Computed values

Ag3 Nb1 S2 Se2 in Cmm2, No. 35, F_Se defect; r2SCAN+rVV10 with HSE06 band edges; zero-phonon line for hole capture in charge state 0: 1.22 eV; Franck–Condon shift for hole capture at charge 0: 0.44 eV; mean phonon energy of the q → q + 1 hole-capture transition with q = 0: 28 meV; Huang–Rhys factor (lower bound) for hole capture in the 0 charge state: 16.0; classical energy barrier for hole capture by multiphonon emission at charge 0: 0.34 eV; emission maximum assuming radiative hole capture by a center of charge 0: 0.77 eV